Calculated properties

According to DFT (r2SCAN), hole self-trapping in Ag2 As1 O6 V1 (P-1) has a self-trapping energy EST of 0.36 eV, an energy level above the valence band maximum of 0.84 eV and a strain energy of the distorted lattice of 0.48 eV.

At the r2SCAN+rVV10 level, a self-trapped electron in BiSb3Te6 (Cm) (remark: no self-trapped carrier was found) shows a self-trapping energy EST of 0.00 eV.

At the DFT (r2SCAN) level, a self-trapped electron in AgBiCr2O8 (I-4) (remark: By its imaginary polar vibration the perfect crystal would distort at 0 K, and these numbers are for the undistorted form) shows a self-trapping energy EST of 0.32 eV, a level position below the CBM of 0.88 eV, a strain energy of the distorted lattice of 0.56 eV and a migration barrier of 0.12 eV.

According to r2SCAN+rVV10, hole self-trapping in Hg1 Mg3 Se4 (Pmn21) has a self-trapping energy EST of 0.11 eV, an energy level above the valence band maximum of 0.98 eV and a strain energy of the distorted lattice of 0.87 eV.